Computed values

CaB12C2 (space group #74); hybrid DFT (HSE06); calculated Eg: 2.23 eV
FeAl2Se4 (space group #82); DFT (r2SCAN); energy above the convex hull: 13 meV per atom; cohesive energy per atom: 3.96 eV/atom; volumetric mass density: 4.12 g/cm^3
NiCr2GeO6 (space group #146); r2SCAN+U and HSE06 (remark: signs depend on the cell's orientation); piezoelectric stress constant (e11): -0.11 C/m²; piezoelectric stress constant (e14): 0.07 C/m²; piezoelectric stress constant (e15): -0.35 C/m²; piezoelectric stress constant (e22): -0.19 C/m²; piezoelectric stress constant (e31): -0.34 C/m²; piezoelectric stress constant (e33): -0.22 C/m²
Sr3HgPtO6 (space group #167); r2SCAN + SOC; spin splitting ΔEVB: 0.00 meV; valence-band spin-splitting coefficient α: 0.00 eV Å; conduction-band spin splitting: 0.00 meV; spin-splitting coefficient αCB: 0.00 eV Å
GaV2O6 (space group #102); r2SCAN+U; atomic volume: 9.8 Å³ per atom
Ba3Lu4O9 (space group R3); DFT (r2SCAN); coefficient of thermal expansion (CTE) in the a direction at 300 K: 8.5 10⁻⁶/K; linear thermal expansion coefficient αb at 300 K: 8.5 10⁻⁶/K; c-axis CTE at 300 K: 10.4 10⁻⁶/K
K2NiF4-type SrLaCoO4 (space group #107), at 600 kelvin; r2SCAN+U; κL along a: 3.9 W m-1 K-1; b-direction phonon thermal conductivity kph: 3.9 W m-1 K-1; lattice thermal conductivity along the c axis: 3.3 W m-1 K-1
pyrite-type GeN2 (space group Pa-3), (100) surface, ending in N over Ge; DFT (r2SCAN); outward shift δz of outer N atoms with respect to mid-slab: 0.05 Å
NbOBr2 (space group #5), free-standing 2D crystal, number of layers: 1; HSE06+D3; calculated Eg: 1.94 eV
Ag2YBiTe4 (space group #10), at the lattice parameters of Na2YBiTe4; DFT (r2SCAN); lowest zone-center optical phonon frequency (negative if imaginary): -31.95 1/cm
Ta2O5-HfO2-ZrO2-Al2O3 glass (35.1 mol% ZrO2, 26.6 mol% Ta2O5 and 3.2 mol% Al2O3, balance HfO2); r2SCAN+rVV10 (remark: a learned potential made the glass); amorphous limit of thermal conductivity (Cahill–Pohl) at 300 K: 0.90 W m-1 K-1; high-temperature minimum thermal conductivity (Cahill model): 0.99 W m-1 K-1; longitudinal sound velocity: 4.71 km/s; transverse sound velocity vt: 2.47 km/s
AgIn4AlSe8 (space group #111), at 600 kelvin; r2SCAN+rVV10; grain-interior phonon thermal conductivity parallel to a at 100 nm grain size: 0.79 W m-1 K-1; grain-interior phonon thermal conductivity parallel to b at 100 nm grain size: 0.79 W m-1 K-1; intragrain lattice thermal conductivity along c for a grain size of 100 nm: 0.33 W m-1 K-1
MgBeS2 (space group Pna21), temperature: 300; r2SCAN+rVV10; phonon thermal conductivity along the c axis at 300 K from r2SCAN Boltzmann transport calculations: 17.80 W m-1 K-1
Cs2GeI2Br2 (space group #139); r2SCAN+rVV10; electron effective mass in the ab plane: 0.19 m₀; c-axis electron effective mass: 6.2 m₀
ZrGa2 on Ge(111); DFT (r2SCAN); interface energy E_int: 0.55 J m-2
RhPtZn6 (space group Fmmm); DFT (r2SCAN); average Bader volume of Rh: 16.9 Å3; average Bader volume of Pt: 19.4 Å3; average Bader volume of Zn: 12.5 Å3
brownmillerite Sr2In2O5 (space group #46), uniaxially strained by -1.5% along [010]; hybrid DFT (HSE06); longest center-to-vertex distance in the In coordination polyhedron: 2.274 Å; mean strain normal to the load axis: 0.500 %
Ir8PdPt (space group #83); DFT (r2SCAN); density of states N(E) averaged over approximately EF ± 0.2 eV: 1.056 states/eV per atom
CaSn3Cl8 (space group R-3m); r2SCAN+rVV10; nearest-neighbour Ca–Cl distance: 2.76 Å; nearest-neighbour Sn–Cl distance: 2.85 Å
ordered AlP0.25As0.75 (space group #38); GFN1-xTB (tight binding); lowest zone-center optical phonon frequency (negative if imaginary): 48.27 1/cm
BeCdAs4 (space group #22); r2SCANh; magnetic moment: 0.00 μB/atom
Fr2K4I4BrCl (space group #8); DFT (r2SCAN); mean Br–neighbor distance (6 nearest neighbors): 3.588 Å; mean Cl–neighbor distance (6 nearest neighbors): 3.346 Å
PuBr3-type NdBr3, at 600 kelvin; r2SCAN+rVV10; grain-interior phonon thermal conductivity parallel to a at 100 nm grain size: 1.3 W m-1 K-1; grain-interior phonon thermal conductivity parallel to b at 100 nm grain size: 0.28 W m-1 K-1; intragrain lattice thermal conductivity along c for a grain size of 100 nm: 1.1 W m-1 K-1
La3N2S (space group #164); DFT (r2SCAN); average partial charge on lanthanum by Bader partitioning: 1.70 e; average partial charge on nitrogen by Bader partitioning: -1.85 e; average partial charge on sulfur by Bader partitioning: -1.39 e